{"compound": "Pb3ZrTi2O9", "space_group": "Pmm2", "method": "r²SCAN", "refractive indices for light polarised (along a)": 2.433, "refractive indices for light polarised (along b)": 2.442, "refractive indices for light polarised (along c)": 2.373}
{"compound": "Tl₂MnI₂Br₂", "space_group": "C2/m", "method": "r2SCAN+U+rVV10", "hole mass (along b) [m_e]": 0.68, "hole mass (at 8° from the normal to the ab plane) [m_e]": 0.76, "hole mass (at 8° from a) [m_e]": 0.94}
{"compound": "alpha'-Sr₂SiO₄", "space_group": "Pnma", "method": "HSE", "electronic permittivity": 3.00, "refractive index": 1.73, "birefringence": 0.037, "reflectance below the gap": 0.072, "electronic polarisability [Å³ per formula unit]": 9.30, "observed": "refractive index = 1.756 (orthorhombic, at 589 nm, greatest principal value)"}
{"compound": "hcp Ar", "space_group": "P6₃/mmc", "method": "OFR2", "remark": "doubtful", "hole mass (harmonic mean over directions) [m_e]": 3.908}
{"compound": "CsAuS", "space_group": "Cmcm", "method": "r2SCAN and r2SCAN+rVV10", "electronic permittivity": 4.30, "ionic permittivity": 3.12, "refractive index": 2.07, "birefringence": 0.460, "reflectance below the gap": 0.122, "electronic polarisability [Å³ per formula unit]": 12.1}
{"compound": "La3ThW6O24", "space_group": "P1", "method": "HSE", "formation energy [eV/atom]": -2.68}
{"compound": "Ni₆IrZn₃Ga₂", "space_group": "P3̄m1", "system": "(0001) slab", "method": "r²SCAN", "remark": "on (0001), next to Ir", "barrier to splitting gaseous CH4 in r2SCAN [eV]": 0.79, "transition-state energy for splitting CH4 in r2SCAN [eV]": 0.79, "energy of CH4's fragments side by side in r2SCAN [eV]": 0.44}
{"compound": "BaCd₄Ge₃", "space_group": "P4/mmm", "system": "(112) slab", "method": "r²SCAN", "surface energy [J/m2]": 0.60}